First-principles data

Zr5RuAl4 [P4/mmm] was studied in r²SCAN, where its volume of the conventional unit cell equals 190.0 Å³ and its number of formula units Z equals 1.
rhombohedral HgSrCl3 [R3c] was studied in r²SCAN, where its volume of the conventional unit cell (hexagonal axes, Z = 6) equals 942.2 Å³.
Within HSE, monoclinic Zn2TeO5 [C2/c] is found to have a volume of the conventional unit cell of 359.0 Å³, a number of atoms in the cell of 32 and a volume per atom of 11.22 Å³.
Within r²SCAN, zinc-blende Si0.5Ge0.5 is found to have a volume of the conventional unit cell (8 atoms) of 170.4 Å³.
orthorhombic Al2CuPt [Imm2] was studied in MS-PBEl, where its volume of the conventional unit cell equals 113.0 Å³ and its number of formula units Z equals 2.
tetragonal Ni15CoFe4 [P4/mmm] was studied in r²SCAN, where its volume of the conventional unit cell (Z = 1) equals 216.3 Å³.
SrZnO2 [Pnma] was studied in MACE-MPA-0 (machine-learned potential), where its volume of the conventional unit cell equals 228.5 Å³, its number of formula units Z equals 4 and its volume per atom equals 14.28 Å³.
rhombohedral Sr2SbI [R-3m] was studied in r²SCAN, where its volume of the conventional unit cell (hexagonal axes) equals 483.4 Å³, its number of formula units Z equals 3 and its volume per atom equals 40.28 Å³.
Within r²SCAN, cubic InY3C [Pm-3m] is found to have a volume of the conventional unit cell (5 atoms) of 119.0 Å³ and a volume per atom of 23.80 Å³.
rhombohedral KNbO3 [R3m] was studied in SCAN, where its volume of the conventional unit cell (hexagonal axes, Z = 3) equals 198.0 Å³.
Within GGA-PBE, orthorhombic NbTa4B4 [Immm] is found to have a volume of the conventional unit cell (Z = 2) of 219.2 Å³.
Within r²SCAN, Sr2CdZn3 [Cm] is found to have a volume of the conventional unit cell of 297.7 Å³ and a number of atoms in the cell of 12.
cubic NaCs2SbBr6 [Fm-3m] was studied in GGA-PBEsol, where its volume of the conventional unit cell (Z = 4) equals 1431 Å³.
orthorhombic lanthanum vanadate [Pban] was studied in PET-OMAD-S (machine-learned potential), where its volume of the conventional unit cell equals 162.2 Å³ and its number of atoms in the cell equals 12.
Within MACE-MPA-0+D3(BJ) (machine-learned potential), orthorhombic Sr3BaO8 [Immm] is found to have a volume of the conventional unit cell of 363.8 Å³ and a number of formula units Z of 2.
Within GGA-PBE, monoclinic Co2GeSi [P21] is found to have a volume of the conventional unit cell of 93.64 Å³, a number of formula units Z of 2 and a volume per atom of 11.70 Å³.
Within r2SCAN+rVV10, monoclinic AlCs2BS4 [C2] is found to have a volume of the conventional unit cell of 448.3 Å³ and a number of formula units Z of 2.
orthorhombic ScCaNaGeO5 [Cmme] was studied in r²SCAN, where its volume of the conventional unit cell (Z = 4) equals 480.6 Å³.
InCo4NiSe8 [F-43m] was studied in PET-OMat-S (machine-learned potential), where its volume of the conventional unit cell equals 1069 Å³, its number of formula units Z equals 4 and its volume per atom equals 19.09 Å³.
Within DFT-LDA, cinnabar (mercury sulfide) is found to have a volume of the conventional unit cell (Z = 3) of 121.1 Å³ and a volume per atom of 20.19 Å³.
Within OFR2, trigonal CaSr2O3 [P-3m1] is found to have a volume of the conventional unit cell of 94.80 Å³ and a number of formula units Z of 1.
Within GGA-PBEsol, CuCrTiS4 [Imma] is found to have a volume of the conventional unit cell (Z = 4) of 469.7 Å³.
Within PET-OMat-S (machine-learned potential), rhombohedral Zn5S4Se [R3m] is found to have a volume of the conventional unit cell (hexagonal axes) of 626.1 Å³, a number of formula units Z of 3 and a volume per atom of 20.87 Å³.
CdGeI4 [C2/m] was studied in r2SCAN+rVV10, where its volume of the conventional unit cell equals 430.9 Å³ and its number of formula units Z equals 2.
monoclinic PdSeS [Pc] was studied in vdW-DF3-opt2, where its volume of the conventional unit cell (6 atoms) equals 122.1 Å³.
Within TPSS, wurtzite InP [P63mc] is found to have a volume of the conventional unit cell of 105.3 Å³ and a number of atoms in the cell of 4.
cubic PtCoAs [F-43m] was studied in r²SCAN, where its volume of the conventional unit cell equals 183.2 Å³, its number of formula units Z equals 4 and its volume per atom equals 15.27 Å³.
monoclinic Hg5Ag2Pt10Ba2 [C2] was studied in r²SCAN, where its volume of the conventional unit cell (38 atoms) equals 745.6 Å³.
hexagonal YPdAl [P-62m] was studied in GGA-PBE, where its volume of the conventional unit cell (Z = 3) equals 181.2 Å³ and its volume per atom equals 20.13 Å³.
Within r2SCAN+U, monoclinic MnCaSi2O6 [C2] is found to have a volume of the conventional unit cell of 480.4 Å³, a number of atoms in the cell of 40 and a volume per atom of 12.01 Å³.
monoclinic Be2GeO4 [Pc] was studied in r²SCAN, where its volume of the conventional unit cell (14 atoms) equals 129.9 Å³.
Within r2SCAN+rVV10, β-tin monosulfide [Cmcm] is found to have a volume of the conventional unit cell (Z = 4) of 190.9 Å³.